Calculated properties

Calculations on germanium ditelluride in I-42d with r²SCAN+rVV10 and r²SCAN (remark: signs depend on the cell's orientation) yield a piezoelectric coefficient d14 of -4.1 pC/N and a piezoelectric coefficient d36 of 11.2 pC/N.